Calculated properties

Within HSE06 + SOC, negative charge carriers (e⁻) in calcite-type aluminum orthoborate is found to have a S at carrier concentration 1e+18 cm⁻³ and T = 300 K of -541 μV/K, a S at carrier concentration 1e+19 cm⁻³ and T = 300 K of -345 μV/K, a S at carrier concentration 1e+20 cm⁻³ and T = 300 K of -161 μV/K and a S at carrier concentration 1e+21 cm⁻³ and T = 300 K of -42 μV/K. Holes in triclinic S4 Sb1 Tl3 (P-1) was studied in HSE06 + SOC, where its S at carrier concentration 1e+18 cm⁻³ and T = 300 K equals 577 μV/K, its S at carrier concentration 1e+19 cm⁻³ and T = 300 K equals 379 μV/K, its S at carrier concentration 1e+20 cm⁻³ and T = 300 K equals 186 μV/K and its S at carrier concentration 1e+21 cm⁻³ and T = 300 K equals 42 μV/K. Negative charge carriers (e⁻) in orthorhombic molybdenum(VI) oxide (Cmcm) was studied in HSE06 + SOC, where its S at carrier concentration 1e+18 cm⁻³ and T = 300 K equals -576 μV/K, its S at carrier concentration 1e+19 cm⁻³ and T = 300 K equals -383 μV/K, its S at carrier concentration 1e+20 cm⁻³ and T = 300 K equals -210 μV/K and its S at carrier concentration 1e+21 cm⁻³ and T = 300 K equals -54 μV/K. Within HSE06 + SOC, negative charge carriers (e⁻) in hexagonal La3 P5 Ti1 (P6_3/mcm) is found to have a S at carrier concentration 1e+18 cm⁻³ and T = 300 K of 6 μV/K, a S at carrier concentration 1e+19 cm⁻³ and T = 300 K of 6 μV/K, a S at carrier concentration 1e+20 cm⁻³ and T = 300 K of 7 μV/K and a S at carrier concentration 1e+21 cm⁻³ and T = 300 K of 15 μV/K.